Calculated properties

- Al2Ti in I4/mmm: PBEsol unit cell volume 95.32 Å³, number of formula units Z 2
- Al7ZnRu5 in I4mm: PBEsol unit cell volume (Z = 2) 350.5 Å³
- MoNbN2 in P-6m2: PW91 unit cell volume 42.11 Å³, number of atoms in the cell 4
- cadmium metaarsenate in P-31m: r²SCAN+rVV10 unit cell volume 98.64 Å³, number of formula units Z 1
- ZrSiC2 in P3m1: RPBE unit cell volume (12 atoms) 164.0 Å³
- RhLaCd2 in Cmcm: PET-MAD-S 1.6 (machine-learned potential) unit cell volume 360.4 Å³, number of formula units Z 4, volume per atom 22.52 Å³
- rock-salt tin(II) sulfide in Fm-3m: LDA unit cell volume (Z = 4) 185.2 Å³
- Ni2CoFe in P4/mmm: r²SCAN unit cell volume (Z = 1) 43.44 Å³
- Pb13Ga2Y5 in P2/m: r²SCAN unit cell volume 550.4 Å³, number of atoms in the cell 20
- Mn2IrCo2PdGa2 in P-4m2: SevenNet-l3i5 (machine-learned potential) unit cell volume 106.3 Å³, number of formula units Z 1
- ordered AlP0.5Sb0.5 in I-42d: PET-OMat-S (machine-learned potential) unit cell volume 400.1 Å³, number of atoms in the cell 16, volume per atom 25.01 Å³
- Na2Se in P63/mmc: PBEsol unit cell volume 139.0 Å³, number of formula units Z 2, volume per atom 23.16 Å³
- Ni3MnY2As4 in P-4m2: r²SCAN unit cell volume (10 atoms) 165.0 Å³, volume per atom 16.50 Å³
- GaPdNiY2 in Imm2: PET-OMat-S (machine-learned potential) unit cell volume (10 atoms) 197.9 Å³
- Cu6TeS2Se3 in P3m1: MACE-MPA-0 (machine-learned potential) unit cell volume 241.0 Å³, number of formula units Z 1, volume per atom 20.08 Å³
- HfCuLiSe3 in Cmc21: r²SCAN unit cell volume (Z = 4) 514.3 Å³
- RhMoV2 in P4/mmm: PBEsol unit cell volume 54.45 Å³, number of atoms in the cell 4
- Bi2NiZr3Hf3 in P-62m: r²SCAN unit cell volume (Z = 1) 195.7 Å³
- CrNb3C2N2 in Cm: PBEsol unit cell volume (16 atoms) 164.5 Å³
- Ti25Mo5N29 in P4/m: PBEsol unit cell volume 558.7 Å³, number of atoms in the cell 59
- CuVZr in Imma: r²SCAN unit cell volume (Z = 4) 190.1 Å³, volume per atom 15.84 Å³
- rock-salt ytterbium monosulfide in Fm-3m: r²SCAN unit cell volume 171.7 Å³, number of formula units Z 4, volume per atom 21.46 Å³
- TaCrGaO6 in P42nm: r²SCAN+U unit cell volume 186.7 Å³, number of formula units Z 2
- γ-CuBr in F-43m: r²SCAN unit cell volume 180.9 Å³, number of formula units Z 4, volume per atom 22.61 Å³